{"formula": "Au3Zn", "sg": "Pm-3m, #221", "xc": "r²SCAN", "volume of the unit cell [Å³]": 66.67, "number of atoms in the cell": 4}
{"formula": "Ca8Rh", "sg": "Fm-3m, #225", "xc": "vdW-DF-cx", "volume of the unit cell (36 atoms) [Å³]": 1344}